Calculations on orthorhombic In4Se3 (space group Pnnm) with PBEsol yield a cell volume V (28 atoms) of 756.6 Å³.
With r2SCAN+rVV10, we obtain for tetragonal Ta2Se (space group P4/nmm) a cell volume V (Z = 2) of 113.2 Å³.
Calculations on Zn5Mn2Sb (space group I4mm) with PBEsol (remark: not the ground state) yield a cell volume V of 247.5 Å³ and a number of formula units Z of 2.
With r2SCAN+U, we obtain for monoclinic Li2CoSiO4 (space group P21) a cell volume V (Z = 2) of 165.0 Å³ and a volume per atom of 10.31 Å³.
Calculations on tetragonal Mn2Si5 (space group P4/mmm) with MACE-MPA-0 (machine-learned potential) yield a cell volume V (Z = 2) of 190.5 Å³ and a volume per atom of 13.60 Å³.
Calculations on hexagonal AuScO2 (space group P63/mmc) with r2SCAN+rVV10 yield a cell volume V (Z = 2) of 109.1 Å³.
Calculations on hexagonal HfSSe (space group P-6m2) with PBE+D3(BJ) yield a cell volume V of 136.5 Å³, a number of atoms in the cell of 6 and a volume per atom of 22.75 Å³.
With PET-OMat-S (machine-learned potential), we obtain for NiRuAl6 (space group P-6m2) a cell volume V (Z = 1) of 120.5 Å³.
Calculations on orthorhombic AgAu2Fe4 (space group Cmmm) with PET-OMat-S (machine-learned potential) yield a cell volume V (Z = 2) of 209.2 Å³.
Calculations on Mg2ZnO3 (space group P-3m1) with rigid-ion Morse (force field) yield a cell volume V (6 atoms) of 56.20 Å³ and a volume per atom of 9.366 Å³.
With SOGGA, we obtain for triclinic Mg2Ag3PdAl4 (space group P1) a cell volume V of 166.7 Å³, a number of atoms in the cell of 10 and a volume per atom of 16.67 Å³.
With PET-OMAD-S (machine-learned potential), we obtain for tetragonal TiAu4 (space group I4/mmm) a cell volume V of 177.7 Å³, a number of formula units Z of 2 and a volume per atom of 17.77 Å³.
With r2SCAN, we obtain for tetragonal Hg2ZnTe3 (space group I-4m2) a cell volume V (Z = 2) of 397.1 Å³ and a volume per atom of 33.09 Å³.
Calculations on scrutinyite-type SnO2 with PBEsol yield a cell volume V of 143.2 Å³, a number of formula units Z of 4 and a volume per atom of 11.93 Å³.
Calculations on orthorhombic CoNiSi2 (space group Pmn21) with GFN1-xTB (tight binding) yield a cell volume V of 102.6 Å³ and a number of atoms in the cell of 8.
With optB88-vdW, we obtain for orthorhombic MgHg4SeTe4 (space group Imm2) a cell volume V of 670.6 Å³ and a number of atoms in the cell of 20.
Calculations on monoclinic Zr2CoAs (space group P21/m) with r2SCAN yield a cell volume V of 141.8 Å³ and a number of formula units Z of 2.
Calculations on tetragonal CdCuSi2P4 (space group I-4) with r2SCAN yield a cell volume V of 311.2 Å³ and a number of formula units Z of 2.
Calculations on orthorhombic Sr3Mg7Ga4 (space group Immm) with r2SCAN yield a cell volume V of 707.6 Å³ and a number of formula units Z of 2.
Calculations on orthorhombic Fe2S2O9 (space group Fdd2) with PBE+U yield a cell volume V of 1782 Å³, a number of formula units Z of 8 and a volume per atom of 17.13 Å³.
Calculations on PbVGe2 (space group P4/mmm) with PBEsol yield a cell volume V (4 atoms) of 91.99 Å³.
Calculations on Sr4SbAsO (space group I4mm) with r2SCAN+rVV10 yield a cell volume V of 404.9 Å³ and a number of atoms in the cell of 14.
Calculations on monoclinic In2MoO5 (space group P21/c) with r2SCAN yield a cell volume V (32 atoms) of 383.4 Å³ and a volume per atom of 11.98 Å³.
Calculations on rhombohedral V4W (space group R-3m) with PBEsol yield a cell volume V (hexagonal axes) of 202.3 Å³ and a number of atoms in the cell of 15.
With AM05, we obtain for tetragonal LaRuPb (space group P4/nmm) a cell volume V (6 atoms) of 151.1 Å³.
Calculations on orthorhombic Ba2DyGaS5 (space group Cmc21) with PBE yield a cell volume V of 964.8 Å³ and a number of formula units Z of 4.
Calculations on tetragonal HfSnSi2O8 (space group I-4m2) with LAK yield a cell volume V of 257.9 Å³ and a number of atoms in the cell of 24.
With r2SCAN, we obtain for tetragonal BaZn3Si (space group P4/nmm) a cell volume V of 212.8 Å³, a number of atoms in the cell of 10 and a volume per atom of 21.28 Å³.
Calculations on trigonal PbHgZnSe3 (space group P3m1) with AM05 yield a cell volume V of 177.7 Å³ and a number of formula units Z of 1.
Calculations on monoclinic TiS3 (space group P21/m) with PET-MAD-S 1.6+D3(BJ) (machine-learned potential) yield a cell volume V of 147.2 Å³, a number of formula units Z of 2 and a volume per atom of 18.40 Å³.
Calculations on MgPb2SnTe4 (space group P2/m) with r2SCAN yield a cell volume V of 257.1 Å³ and a number of formula units Z of 1.
Calculations on O3-NaCoO2 (space group R-3m) with r2SCAN+rVV10 yield a cell volume V (hexagonal axes) of 110.2 Å³, a number of formula units Z of 3 and a volume per atom of 9.180 Å³.